compound & symmetry & method & result \\
\hline
Ti$_{3}$ON$_{3}$ & I$\bar{4}$3m & r²SCAN & unscreened free-electron (Drude) plasma energy 2.06 eV; lowest plasmon frequency 12.24 eV; solar-weighted absorptance of an optically thick sample 65 %; luminous transmittance of a 10 nm thick film 58 %; avg. Im ε$_{inter}$ for λ from 800 to 2500 nm 16 \\
Mg$_{3}$Hf$_{2}$In$_{3}$ & Pmmm & r²SCAN & unscreened free-electron (Drude) plasma energy 4.50 eV; smallest eigenvalue of the unscreened plasma frequency tensor 4.36 eV; lowest plasmon frequency 12.78 eV; solar-weighted absorptance of an optically thick sample 44 %; luminous transmittance of a 10 nm thick film 20 %; width of the energy range where the principal components of Re ε differ in sign 0.00 eV \\
Ba$_{2}$Zn$_{3}$Ge$_{5}$ & Ibam & r²SCAN & unscreened free-electron (Drude) plasma energy 4.10 eV; smallest eigenvalue of the unscreened plasma frequency tensor 1.81 eV; lowest plasmon frequency 12.31 eV; solar-weighted absorptance of an optically thick sample 41 %; luminous transmittance of a 10 nm thick film 23 %; width of the energy range where the principal components of Re ε differ in sign 0.00 eV \\
SrSn$_{4}$Se$_{8}$ & R$\bar{3}$m & r2SCAN+rVV10 & unscreened free-electron (Drude) plasma energy 2.42 eV; smallest eigenvalue of the unscreened plasma frequency tensor 1.26 eV; lowest plasmon frequency 1.05 eV; spectral width of the transmission window above the plasmon 0.00 eV; solar-weighted absorptance of an optically thick sample 73 %; luminous transmittance of a 10 nm thick film 65 % \\
AuTeSe & P2/c & r2SCAN+rVV10 & unscreened free-electron (Drude) plasma energy 1.54 eV; smallest eigenvalue of the unscreened plasma frequency tensor 1.31 eV; lowest plasmon frequency 17.57 eV; localized surface plasmon resonance quality factor −ε$_{1}$/ε$_{2}$ at 633 nm 0.24; solar-weighted absorptance of an optically thick sample 39 %; luminous transmittance of a 10 nm thick film 20 % \\
Sr$_{2}$RhAu$_{3}$Ga$_{4}$ & P$\bar{4}$m2 & r²SCAN & unscreened free-electron (Drude) plasma energy 4.42 eV; smallest eigenvalue of the unscreened plasma frequency tensor 2.50 eV; lowest plasmon frequency 12.02 eV; localized surface plasmon resonance quality factor −ε$_{1}$/ε$_{2}$ at 633 nm 0.76; solar-weighted absorptance of an optically thick sample 33 %; luminous transmittance of a 10 nm thick film 31 % \\
Ti$_{5}$WIr$_{4}$ & P4/mmm & r²SCAN & unscreened free-electron (Drude) plasma energy 4.44 eV; smallest eigenvalue of the unscreened plasma frequency tensor 2.12 eV; lowest plasmon frequency 11.89 eV; solar-weighted absorptance of an optically thick sample 41 %; luminous transmittance of a 10 nm thick film 21 %; width of the energy range where the principal components of Re ε differ in sign 0.00 eV \\
Ca$_{2}$Pd$_{4}$AlGe$_{3}$ & P$\bar{4}$m2 & r²SCAN & unscreened free-electron (Drude) plasma energy 4.99 eV; smallest eigenvalue of the unscreened plasma frequency tensor 3.84 eV; lowest plasmon frequency 13.12 eV; localized surface plasmon resonance quality factor −ε$_{1}$/ε$_{2}$ at 633 nm 0.81; solar-weighted absorptance of an optically thick sample 31 %; luminous transmittance of a 10 nm thick film 38 % \\
Ag$_{4}$Au$_{5}$ & I4/mmm & r²SCAN & unscreened free-electron (Drude) plasma energy 8.27 eV; smallest eigenvalue of the unscreened plasma frequency tensor 7.93 eV; localized surface plasmon resonance quality factor −ε$_{1}$/ε$_{2}$ at 633 nm 6.0; solar-weighted absorptance of an optically thick sample 15 %; luminous transmittance of a 10 nm thick film 57 %; width of the energy range where the principal components of Re ε differ in sign 0.00 eV \\
CaPdPt2Si2 & P-3m1 & r²SCAN & unscreened free-electron (Drude) plasma energy 6.00 eV; smallest eigenvalue of the unscreened plasma frequency tensor 2.61 eV; lowest plasmon frequency 17.52 eV; localized surface plasmon resonance quality factor −ε$_{1}$/ε$_{2}$ at 633 nm 0.56; solar-weighted absorptance of an optically thick sample 37 % \\
Ca$_{2}$PdP & P2$_{1}$/m & r²SCAN & unscreened free-electron (Drude) plasma energy 2.23 eV; smallest eigenvalue of the unscreened plasma frequency tensor 1.21 eV; lowest plasmon frequency 0.78 eV; spectral width of the transmission window above the plasmon 0.00 eV; solar-weighted absorptance of an optically thick sample 61 %; luminous transmittance of a 10 nm thick film 31 % \\
HfPd$_{7}$Sb$_{2}$ & I4/mmm & r²SCAN & unscreened free-electron (Drude) plasma energy 3.20 eV; smallest eigenvalue of the unscreened plasma frequency tensor 3.09 eV; solar-weighted absorptance of an optically thick sample 42 %; luminous transmittance of a 10 nm thick film 16 %; width of the energy range where the principal components of Re ε differ in sign 0.00 eV; avg. Im ε$_{inter}$ for λ from 800 to 2500 nm 34 \\
CaMgAuIn & Cmc2$_{1}$ & r²SCAN & unscreened free-electron (Drude) plasma energy 4.35 eV; smallest eigenvalue of the unscreened plasma frequency tensor 3.60 eV; lowest plasmon frequency 10.40 eV; localized surface plasmon resonance quality factor −ε$_{1}$/ε$_{2}$ at 633 nm 0.05; solar-weighted absorptance of an optically thick sample 38 %; luminous transmittance of a 10 nm thick film 22 % \\
Pd$_{2}$Pt$_{5}$Sn & Pbam & r²SCAN & unscreened free-electron (Drude) plasma energy 3.86 eV; smallest eigenvalue of the unscreened plasma frequency tensor 3.27 eV; lowest plasmon frequency 23.51 eV; localized surface plasmon resonance quality factor −ε$_{1}$/ε$_{2}$ at 633 nm 0.60; solar-weighted absorptance of an optically thick sample 30 %; luminous transmittance of a 10 nm thick film 21 % \\
Y$_{2}$Zn$_{5}$Ga & Cmcm & r²SCAN & unscreened free-electron (Drude) plasma energy 3.28 eV; smallest eigenvalue of the unscreened plasma frequency tensor 2.60 eV; lowest plasmon frequency 13.53 eV; localized surface plasmon resonance quality factor −ε$_{1}$/ε$_{2}$ at 633 nm 0.45; solar-weighted absorptance of an optically thick sample 40 %; luminous transmittance of a 10 nm thick film 31 % \\
Ru$_{2}$AlSi & P4/mmm & r²SCAN & unscreened free-electron (Drude) plasma energy 6.65 eV; lowest plasmon frequency 1.71 eV; spectral width of the transmission window above the plasmon 0.00 eV; solar-weighted absorptance of an optically thick sample 43 %; luminous transmittance of a 10 nm thick film 50 %; width of the energy range where the principal components of Re ε differ in sign 0.00 eV \\
Hf2ZnSb3 & P-4m2 & r²SCAN & unscreened free-electron (Drude) plasma energy 3.96 eV; smallest eigenvalue of the unscreened plasma frequency tensor 2.58 eV; lowest plasmon frequency 16.97 eV; solar-weighted absorptance of an optically thick sample 49 %; luminous transmittance of a 10 nm thick film 32 %; width of the energy range where the principal components of Re ε differ in sign 0.00 eV \\
PdAlTe$_{2}$ & R3m & r2SCAN+rVV10 & unscreened free-electron (Drude) plasma energy 3.29 eV; smallest eigenvalue of the unscreened plasma frequency tensor 2.03 eV; lowest plasmon frequency 17.00 eV; solar-weighted absorptance of an optically thick sample 60 %; luminous transmittance of a 10 nm thick film 62 %; width of the energy range where the principal components of Re ε differ in sign 0.05 eV \\
LaPdAl$_{2}$ & Cmcm & r²SCAN & unscreened free-electron (Drude) plasma energy 3.74 eV; smallest eigenvalue of the unscreened plasma frequency tensor 3.30 eV; lowest plasmon frequency 12.98 eV; localized surface plasmon resonance quality factor −ε$_{1}$/ε$_{2}$ at 633 nm 0.18; solar-weighted absorptance of an optically thick sample 42 %; luminous transmittance of a 10 nm thick film 26 % \\
YCu$_{6}$In$_{6}$ & Immm & r²SCAN & unscreened free-electron (Drude) plasma energy 5.26 eV; smallest eigenvalue of the unscreened plasma frequency tensor 4.95 eV; lowest plasmon frequency 12.40 eV; solar-weighted absorptance of an optically thick sample 34 %; luminous transmittance of a 10 nm thick film 15 %; width of the energy range where the principal components of Re ε differ in sign 0.00 eV \\
SrIrGe$_{2}$ & Cmcm & r²SCAN & unscreened free-electron (Drude) plasma energy 4.47 eV; smallest eigenvalue of the unscreened plasma frequency tensor 3.07 eV; lowest plasmon frequency 14.68 eV; localized surface plasmon resonance quality factor −ε$_{1}$/ε$_{2}$ at 633 nm 0.19; solar-weighted absorptance of an optically thick sample 43 %; luminous transmittance of a 10 nm thick film 36 % \\
Ti5Ni3 & I4/mcm & r²SCAN & unscreened free-electron (Drude) plasma energy 2.17 eV; smallest eigenvalue of the unscreened plasma frequency tensor 1.75 eV; lowest plasmon frequency 11.71 eV; solar-weighted absorptance of an optically thick sample 39 %; luminous transmittance of a 10 nm thick film 20 %; width of the energy range where the principal components of Re ε differ in sign 0.00 eV \\
Ba$_{3}$Pd$_{4}$Sn$_{4}$ & Immm & r²SCAN & unscreened free-electron (Drude) plasma energy 3.52 eV; smallest eigenvalue of the unscreened plasma frequency tensor 2.53 eV; lowest plasmon frequency 10.70 eV; localized surface plasmon resonance quality factor −ε$_{1}$/ε$_{2}$ at 633 nm 0.72; solar-weighted absorptance of an optically thick sample 38 %; luminous transmittance of a 10 nm thick film 44 % \\
Sr$_{2}$ScPt$_{3}$As$_{4}$ & P$\bar{4}$m2 & r²SCAN & unscreened free-electron (Drude) plasma energy 3.01 eV; smallest eigenvalue of the unscreened plasma frequency tensor 1.21 eV; lowest plasmon frequency 13.79 eV; solar-weighted absorptance of an optically thick sample 53 %; luminous transmittance of a 10 nm thick film 37 %; width of the energy range where the principal components of Re ε differ in sign 0.00 eV \\